First-principles data

Compound  Symmetry  Method  Reflectance at a wavelength of 450 nm [%]  Reflectance at a wavelength of 550 nm [%]  Reflectance at a wavelength of 633 nm [%]  Reflectance at a wavelength of 650 nm [%]
intermetallic Sr2PdCu4Ga3  P-4m2  r2SCAN meta-GGA  59  62  65  65
Cu3Si  Pm-3n  r2SCAN meta-GGA  62  67  66  66